Crystal; Symmetry; Method; Remark; Total magnetic moment per formula unit [μB]
TiIrO4; Cmmm, #65; r²SCAN; the magnetic order is undecided; 0.04
Sr2RuHfO6; P4/mmm, #123; revPBE; -; 0.00
RbAcSn2O6; P4/mmm, #123; r2SCANh; -; 0.00
RuAg7; I4/mmm; HISS; -; 0.00
CsGe4(SeH)3Se7; R3, #146; r2SCAN+rVV10; -; 0.00
B17C5; C2; r²SCAN; -; 0.00
orthorhombic beryllium silicon nitride; Pna21, #33; r²SCAN; -; 0.00
GdBrCl; R3m, #160; r2SCAN+rVV10; the magnetic order is undecided; 8.00
La6Cr6P17; Fmm2, #42; GGA-PBE; -; 0.00
molybdenum(III) oxide (Mo2O3); Pbcn, #60; r2SCAN+U; -; 0.00
Sc2Al; P63/mmc; rVV10; -; 0.00
Mo3Si4O8S6; P-62m, #189; r2SCAN+rVV10; -; 0.00
scheelite-type potassium perrhenate; -; r2SCAN+rVV10; -; 0.00
Np2In5Ga; Pbam, #55; r²SCAN; -; 0.00
Ba7W4O19; C2/m, #12; r²SCAN; -; 0.00
Sc7Sn2N6; P63/mmc; r2SCAN+rVV10; -; 0.00